r2SCAN+rVV10 run on ScH2Br (space group R-3m) finished: V_zz at the Sc nucleus = 1.00 ×10²¹ V/m², η_Q(Sc) = 0.00, Sc quadrupolar coupling constant C_Q (absolute value) = 5.31 MHz, highest Sc NQR frequency = 1.14 MHz, V_zz at the Br nucleus = 7.02 ×10²¹ V/m², η_Q(Br) = 0.00
r2SCAN+rVV10 run on TlCs3As2 (space group Ibam) finished: V_zz at the Tl nucleus = 1.52 ×10²¹ V/m², η_Q(Tl) = 0.92, V_zz at the As nucleus = -21.6 ×10²¹ V/m², η_Q(As) = 0.16, As quadrupolar coupling constant C_Q (absolute value) = 163 MHz, highest As NQR frequency = 81.6 MHz
r²SCAN run on GaFe3Nb2 (space group P63/mmc) finished: V_zz at the Nb nucleus = -1.02 ×10²¹ V/m², η_Q(Nb) = 0.00, Nb quadrupolar coupling constant C_Q (absolute value) = 7.90 MHz, highest Nb NQR frequency = 1.32 MHz, V_zz at the Fe nucleus = -4.45 ×10²¹ V/m², η_Q(Fe) = 0.33
r²SCAN run on Zn3Pt2Y (space group Immm) finished: V_zz at the Y nucleus = 9.56 ×10²¹ V/m², η_Q(Y) = 0.04
r²SCAN run on Mg2Sc6ON (space group Fm-3m) finished: V_zz at the N nucleus = 0.00 ×10²¹ V/m²
r²SCAN run on CaSr2F7 (space group C2/m) finished: V_zz at the Sr nucleus = 1.50 ×10²¹ V/m², η_Q(Sr) = 0.63, Sr quadrupolar coupling constant C_Q (absolute value) = 11.0 MHz, highest Sr NQR frequency = 1.78 MHz, V_zz at the Ca nucleus = -1.67 ×10²¹ V/m², η_Q(Ca) = 0.13
r2SCAN+rVV10 run on Y5AsTe5 (space group C2/m) finished: V_zz at the As nucleus = 4.93 ×10²¹ V/m², η_Q(As) = 0.20, As quadrupolar coupling constant C_Q (absolute value) = 37.1 MHz, highest As NQR frequency = 18.7 MHz
r²SCAN run on Zn2Au7Ca2 (space group C2/m) finished: V_zz at the Ca nucleus = 3.62 ×10²¹ V/m², η_Q(Ca) = 0.16, Ca quadrupolar coupling constant C_Q (absolute value) = 3.57 MHz, highest Ca NQR frequency = 0.764 MHz, V_zz at the Zn nucleus = 7.76 ×10²¹ V/m², η_Q(Zn) = 0.08
r²SCAN run on Ca2FeAgN (space group P4/mmm) finished: V_zz at the Ca nucleus = -4.84 ×10²¹ V/m², η_Q(Ca) = 0.03, Ca quadrupolar coupling constant C_Q (absolute value) = 4.77 MHz, highest Ca NQR frequency = 1.02 MHz, V_zz at the Fe nucleus = -9.91 ×10²¹ V/m², η_Q(Fe) = 0.00
r2SCAN+rVV10 run on C12H10Na2O6P2 (space group C2/c) finished: V_zz at the P nucleus = 3.86 ×10²¹ V/m², η_Q(P) = 0.26
r2SCAN+U run on Na3In3CrO8 (space group R-3m) finished: V_zz at the Na nucleus = -0.89 ×10²¹ V/m², η_Q(Na) = 0.06, Na quadrupolar coupling constant C_Q (absolute value) = 2.25 MHz, highest Na NQR frequency = 1.13 MHz, V_zz at the In nucleus = 8.50 ×10²¹ V/m², η_Q(In) = 0.10
r2SCAN+rVV10 run on PaPb2Na3Te6 (space group C2/m) finished: V_zz at the Pb nucleus = -2.91 ×10²¹ V/m², η_Q(Pb) = 0.15, V_zz at the Pa nucleus = 2.29 ×10²¹ V/m², η_Q(Pa) = 0.68
r²SCAN run on La2HfN2Te2 (space group I4/mmm) finished: V_zz at the Te nucleus = 9.80 ×10²¹ V/m², η_Q(Te) = 0.00
r2SCAN+rVV10 run on Y6NiI10 (space group P-1) finished: V_zz at the Ni nucleus = -1.10 ×10²¹ V/m², η_Q(Ni) = 0.41, Ni quadrupolar coupling constant C_Q (absolute value) = 4.31 MHz, highest Ni NQR frequency = 2.22 MHz
r²SCAN run on WIn2CeO8 (space group Cmmm) finished: V_zz at the Ce nucleus = 27.9 ×10²¹ V/m², η_Q(Ce) = 0.31, V_zz at the In nucleus = -5.57 ×10²¹ V/m², η_Q(In) = 0.04, In quadrupolar coupling constant C_Q (absolute value) = 104 MHz, highest In NQR frequency = 17.3 MHz
r2SCAN+rVV10 run on CaSn2Se4 (space group Cmcm) finished: V_zz at the Ca nucleus = 2.61 ×10²¹ V/m², η_Q(Ca) = 0.38, Ca quadrupolar coupling constant C_Q (absolute value) = 2.57 MHz, highest Ca NQR frequency = 0.543 MHz, V_zz at the Sn nucleus = -3.18 ×10²¹ V/m², η_Q(Sn) = 0.39
r²SCAN run on Sn6Mn6Tm (space group P6/mmm) finished: V_zz at the Mn nucleus = -3.98 ×10²¹ V/m², η_Q(Mn) = 0.57, Mn quadrupolar coupling constant C_Q (absolute value) = 31.8 MHz, highest Mn NQR frequency = 9.03 MHz
r²SCAN run on Ag3CuCa3 (space group C2/m) finished: V_zz at the Cu nucleus = 2.33 ×10²¹ V/m², η_Q(Cu) = 0.52, Cu quadrupolar coupling constant C_Q (absolute value) = 12.4 MHz, highest Cu NQR frequency = 6.48 MHz
r2SCAN+U run on AlCoY2O6 (space group P21/c) finished: V_zz at the Al nucleus = -0.41 ×10²¹ V/m², η_Q(Al) = 0.65, Al quadrupolar coupling constant C_Q (absolute value) = 1.45 MHz, highest Al NQR frequency = 0.407 MHz
r²SCAN run on IrCrP (space group Pnma) finished: V_zz at the Cr nucleus = -1.80 ×10²¹ V/m², η_Q(Cr) = 0.83, Cr quadrupolar coupling constant C_Q (absolute value) = 6.53 MHz, highest Cr NQR frequency = 3.62 MHz, V_zz at the P nucleus = 2.31 ×10²¹ V/m², η_Q(P) = 0.72
r²SCAN run on AgTi3 (space group Pm-3n) finished: V_zz at the Ti nucleus = 3.54 ×10²¹ V/m², η_Q(Ti) = 0.12, Ti quadrupolar coupling constant C_Q (absolute value) = 21.1 MHz, highest Ti NQR frequency = 4.52 MHz, V_zz at the Ag nucleus = 0.42 ×10²¹ V/m², η_Q(Ag) = 0.00
r2SCAN+U run on Fe8SiO12 (space group P21/m) finished: V_zz at the Si nucleus = 0.74 ×10²¹ V/m², η_Q(Si) = 0.07
r2SCAN+rVV10 run on U2LiCs3Se6 (space group C2/m) finished: V_zz at the Li nucleus = 0.03 ×10²¹ V/m²
r²SCAN run on V2NiPd (space group P4/mmm) finished: V_zz at the V nucleus = 2.25 ×10²¹ V/m², η_Q(V) = 0.00, V quadrupolar coupling constant C_Q (absolute value) = 2.83 MHz, highest V NQR frequency = 0.605 MHz, V_zz at the Ni nucleus = -0.86 ×10²¹ V/m², η_Q(Ni) = 0.00
r2SCAN+rVV10 run on C26H18I2N2Pd (space group P-1) finished: V_zz at the N nucleus = -3.09 ×10²¹ V/m², η_Q(N) = 0.90, N quadrupolar coupling constant C_Q (absolute value) = 1.53 MHz, highest N NQR frequency = 1.49 MHz, V_zz at the I nucleus = 57.5 ×10²¹ V/m², η_Q(I) = 0.14
r²SCAN run on SnGa2La2 (space group Cmcm) finished: V_zz at the Sn nucleus = -10.9 ×10²¹ V/m², η_Q(Sn) = 0.50
r2SCAN+rVV10 run on Rb2ThBr4Cl2 (space group C2/m) finished: V_zz at the Rb nucleus = -2.03 ×10²¹ V/m², η_Q(Rb) = 0.15, Rb quadrupolar coupling constant C_Q (absolute value) = 6.56 MHz, highest Rb NQR frequency = 3.29 MHz, V_zz at the Th nucleus = -14.7 ×10²¹ V/m², η_Q(Th) = 0.37
r²SCAN run on Sn2Pd9Nb (space group P4/mmm) finished: V_zz at the Nb nucleus = 1.21 ×10²¹ V/m², η_Q(Nb) = 0.00, Nb quadrupolar coupling constant C_Q (absolute value) = 9.35 MHz, highest Nb NQR frequency = 1.56 MHz
r²SCAN run on TiNb2Rh9 (space group P4/mmm) finished: V_zz at the Ti nucleus = 0.17 ×10²¹ V/m², η_Q(Ti) = 0.00, Ti quadrupolar coupling constant C_Q (absolute value) = 1.01 MHz, highest Ti NQR frequency = 0.216 MHz, V_zz at the Nb nucleus = -0.13 ×10²¹ V/m², η_Q(Nb) = 0.00
r2SCAN+rVV10 run on IrSn3S8 (space group R-3m) finished: V_zz at the Sn nucleus = -6.47 ×10²¹ V/m², η_Q(Sn) = 0.48
r²SCAN run on MgCr2V2S8 (space group Imm2) finished: V_zz at the Mg nucleus = -0.44 ×10²¹ V/m², η_Q(Mg) = 0.71, Mg quadrupolar coupling constant C_Q (absolute value) = 2.14 MHz, highest Mg NQR frequency = 0.594 MHz, V_zz at the Cr nucleus = 1.00 ×10²¹ V/m², η_Q(Cr) = 0.29
r²SCAN run on Zn3AuCu (space group P21/m) finished: V_zz at the Cu nucleus = 2.14 ×10²¹ V/m², η_Q(Cu) = 0.70, Cu quadrupolar coupling constant C_Q (absolute value) = 11.4 MHz, highest Cu NQR frequency = 6.16 MHz